Calculated properties

* Cr(110)–Ti-terminated tetragonal perovskite-structured PbTiO3(100) interface: r2SCAN+rVV10 interfacial spacing d 1.43 Å
* Nb(110)–orthorhombic perovskite-structured CaZrO3(001) interface: r2SCAN+rVV10 interfacial spacing d 1.50 Å
* Ag(111)–ZrO2(001) (baddeleyite type) interface: r2SCAN+rVV10 interfacial spacing d 2.11 Å
* Ta(110)–Sr-terminated orthorhombic perovskite-structured SrHfO3(010) interface: r2SCAN+rVV10 interfacial spacing d 2.46 Å
* Nb(110)–rhombohedral perovskite-structured LaAlO3(10−10) interface: r2SCAN+rVV10 interfacial spacing d 1.46 Å
* Ir(001)–anti-anatase-structured Mo2N(001) interface: r2SCAN+rVV10 interfacial spacing d 1.95 Å
* Pt(001)–scheelite-structured LiYF4(112) interface: r2SCAN+rVV10 interfacial spacing d 1.97 Å
* Sb(0001)–orthorhombic perovskite-structured SrHfO3(001) interface: r2SCAN+rVV10 interfacial spacing d 1.94 Å
* TiN(001) on Li3PO4(010) (lithiophosphate structure): r2SCAN+rVV10 interfacial spacing d 2.37 Å
* Nb(110)–MnP-structured PtSi(210) interface: r2SCAN+rVV10 interfacial spacing d 1.78 Å
* Ni(111)–orthorhombic perovskite-structured YAlO3(100) interface: r2SCAN+rVV10 interfacial spacing d 1.74 Å
* Fe(110)–Ga2O3(0001) (corundum type) interface: r2SCAN+rVV10 interfacial spacing d 1.84 Å
* Cu(111)–TiAl-terminated antiperovskite-structured Ti3AlN(001) interface: r2SCAN+rVV10 interfacial spacing d 2.16 Å
* Ni(111)–Ga2O3(100) (β-gallia type) interface: r2SCAN+rVV10 interfacial spacing d 2.15 Å
* RuAl(110)–fluorite-structured CaF2(110) interface: r2SCAN+rVV10 interfacial spacing d 2.10 Å
* Pt3Sn(111)–Hf-terminated orthorhombic perovskite-structured SrHfO3(010) interface: r2SCAN+rVV10 interfacial spacing d 2.27 Å
* Tl(0001)–orthorhombic perovskite-structured CaSnO3(001) interface: r2SCAN+rVV10 interfacial spacing d 2.24 Å
* Co(0001)–lithium metasilicate-structured Li2SiO3(100) interface: r2SCAN+rVV10 interfacial spacing d 2.37 Å
* Pd(111)–wolframite-structured MgWO4(010) interface: r2SCAN+rVV10 interfacial spacing d 2.19 Å
* monolayer TiS3 on TaN(100): r2SCAN+rVV10 (remark: the sheet didn't stay whole) height of the monolayer above the substrate surface 2.477 Å, contact work function 3.147 eV, change in E_vac after adding the 2D layer 1.699 eV
* Au(001) on ZrO2(110) (polar orthorhombic hafnia structure): r2SCAN+rVV10 interfacial spacing d 2.32 Å
* TiAl(101)–rock salt-structured NaF(001) interface: r2SCAN+rVV10 interfacial spacing d 2.22 Å
* Cu(001)–rhombohedral perovskite-structured LaAlO3(10−14) interface: r2SCAN+rVV10 interfacial spacing d 1.75 Å
* Cu(111)–B-type pentoxide-structured Nb2O5(100) interface: r2SCAN+rVV10 interfacial spacing d 2.02 Å